Calculated properties

When YBiO$_{4}$ (I4$_{1}$/amd, no. 141) is calculated with r²SCAN+rVV10, the magnetic moment is 0.00 μB/atom.
When Ba$_{2}$BiTaO$_{6}$ (C2/m, no. 12) is calculated with r²SCAN, the Fröhlich coupling α of the electrons is 1.99, the binding of the electrons' large polaron is 138.6 meV, the mean energy of the longitudinal polar phonons is 68 meV, the electronic permittivity behind the polarons is 5.14 and the static permittivity behind the polarons is 107.5.